double perovskite NaLa<sub>2</sub>TaO<sub>6</sub> was studied in r²SCAN+rVV10, where its largest longitudinal-mode acousto-optic figure of merit equals 1.31 10⁻¹⁵ s³/kg, its highest value of the Brillouin figure n⁷p²/(ρv) equals 66.6 10⁻⁹ m² s/kg, its orientation-averaged dn/dp equals 2.92 10⁻³ per GPa and its highest photoelastic stress coefficient equals 4.91 per TPa.

Cu<sub>3</sub>SbSe<sub>3</sub> (space group P2<sub>1</sub>2<sub>1</sub>2<sub>1</sub>, No. 19) was studied in r²SCAN+rVV10, where its largest longitudinal-mode acousto-optic figure of merit equals 515.78 10⁻¹⁵ s³/kg, its highest value of the Brillouin figure n⁷p²/(ρv) equals 13165.5 10⁻⁹ m² s/kg, its orientation-averaged dn/dp equals 74.50 10⁻³ per GPa and its highest photoelastic stress coefficient equals 65.7 per TPa.

Within r²SCAN+rVV10, CdSc<sub>2</sub>O<sub>4</sub> (space group Fd-3m, No. 227) is found to have a largest longitudinal-mode acousto-optic figure of merit of 1.00 10⁻¹⁵ s³/kg, a highest value of the Brillouin figure n⁷p²/(ρv) of 26.4 10⁻⁹ m² s/kg, an orientation-averaged dn/dp of -0.56 10⁻³ per GPa and a highest photoelastic stress coefficient of 5.85 per TPa.

Within r²SCAN+rVV10, GaAl<sub>2</sub>N<sub>3</sub> (space group Cm, No. 8) is found to have a largest longitudinal-mode acousto-optic figure of merit of 0.91 10⁻¹⁵ s³/kg, a highest value of the Brillouin figure n⁷p²/(ρv) of 34.7 10⁻⁹ m² s/kg, an orientation-averaged dn/dp of -2.46 10⁻³ per GPa and a highest photoelastic stress coefficient of 2.52 per TPa.

Zr3SnO8 (space group P-43m) was studied in r²SCAN+rVV10, where its largest longitudinal-mode acousto-optic figure of merit equals 0.36 10⁻¹⁵ s³/kg, its highest value of the Brillouin figure n⁷p²/(ρv) equals 36.0 10⁻⁹ m² s/kg, its orientation-averaged dn/dp equals -1.00 10⁻³ per GPa and its highest photoelastic stress coefficient equals 8.72 per TPa.